r2SCAN+rVV10 gives the interface between Rh(111) and KBr(001) (rock salt structure) an equilibrium interface separation d_eq of 2.83 Å.